Task: estimate the r2SCAN result for Sr3YbIrO6 (R-3c).
Answer: ΔE_hull 0.0 meV atom⁻¹, cohesive energy per atom 5.56 eV per atom, volumetric mass density 7.72 g/cm^3 and formation enthalpy with spin-orbit coupling -2.701 eV per atom

Q: What does r2SCAN+rVV10 give for PuP2S6 (P42/m, #84)?
A: The ΔE_hull is 0.0 meV atom⁻¹, the cohesive energy per atom is 4.06 eV per atom, the volumetric mass density is 3.64 g/cm^3 and the formation enthalpy with spin-orbit coupling is -0.819 eV per atom.

Q: What does r2SCAN+rVV10 give for MgCl2·10H2O (C2/m, #12)?
A: The ΔE_hull is 1 meV atom⁻¹, the cohesive energy per atom is 3.62 eV per atom and the volumetric mass density is 1.66 g/cm^3.

Task: estimate the r2SCAN+U result for NpTa3O10 (Fddd).
Answer: ΔE_hull 0.0 meV atom⁻¹ and volumetric mass density 8.20 g/cm^3